We ran optB86b-vdW on ThNF (R-3m, rhombohedral) and found that its V/N is 15.7 Å³/atom.